Calculated properties

tapiolite-(Mn) (manganese tantalate) by r2SCAN+U → density 8.00 g/cm³, energy above competing phases 10 meV/atom; vs observed: MnTa2O6 (tantalite, Pbcn): density = 8.1 g/cm³
LuIBr (space group P21/m) by rVV10+SOC → density of states within about 0.2 eV of the Fermi level 0.669 states/eV per atom
titanite-type CaAlSiO₄F, hole transport by r2SCAN + SOC → highest power factor over relaxation time (300 K) 8.9 ×10¹⁰ W/(m K² s), highest power factor over relaxation time (600 K) 18 ×10¹⁰ W/(m K² s), highest power factor over relaxation time (900 K) 22 ×10¹⁰ W/(m K² s)
Mg₂Pd₃Sn₂ (space group R3m) by r2SCAN → lattice constant a 4.516 Å, lattice constant c 21.88 Å
sapphire (aluminum oxide), Ni in an interstitial position by HSE06 → zero phonon line (hole capture at charge +1) 4.50 eV, relaxation energy (hole capture at charge +1) 1.50 eV, mean phonon energy (hole capture at charge +1) 83 meV, lower bound on the Huang Rhys factor (hole capture at charge +1) 18.1, classical barrier to nonradiative capture (hole capture at charge +1) 1.51 eV, emission peak if radiative (hole capture at charge +1) 3.00 eV
Ga₂PAs (space group Pmc2₁) by PBEsol → highest zone-centre vibration of the computed cell 361.5 cm⁻¹
YPd₄Sb₂ (space group P4₂/mnm) by r2SCAN → formation energy -0.74 eV/atom
HgZn₃(CO₃)₄ (space group R32) by HSE06 → calculated band gap 3.98 eV
diphosphorus triselenide (space group P2₁/c) by r2SCAN+rVV10 → elastic constant (C44) 10.6 GPa, elastic constant (C55) 30.0 GPa, elastic constant (C66) 3.8 GPa, elastic constant (C15) -1.4 GPa, elastic constant (C25) 2.1 GPa, elastic constant (C35) -1.2 GPa
Na₃CoCr₃S₈ (space group R3̄m) by r2SCAN → calculated whole band gap of the insulating spin 1.52 eV
barium magnesium tantalate (space group P3̄m1) by r2SCAN → mean longitudinal polar phonon 69 meV
CaNi2Al3 (space group Cmcm) by r2SCAN → elastic constant (C11) 97.4 GPa, elastic constant (C12) 85.1 GPa, elastic constant (C13) 48.7 GPa, elastic constant (C22) 175 GPa, elastic constant (C23) 55.1 GPa, elastic constant (C33) 220 GPa
Ag₂InGa₂ (space group P6₃/mmc) by r2SCAN → colour CIELAB (L*) 92, colour CIELAB (a*) -2, colour CIELAB (b*) -1, colour CIELAB (C*) 2
CuInCl₄ (space group I4̄) by r2SCAN+rVV10 → volume 25.1 Å³/atom
Sr₃Cu₂Cd₂Sb₄ (space group P3̄m1) by r2SCAN+rVV10 → energy above hull 12 meV/atom, cohesive energy 3.27 eV/atom, density 6.03 g/cm³, formation energy with spin-orbit coupling -0.730 eV/atom
Sc₃TaIr₄ (space group I4/mmm) by r2SCAN → resistivity times mean free path along worst axis 55.9 ×10⁻¹⁶ Ω m²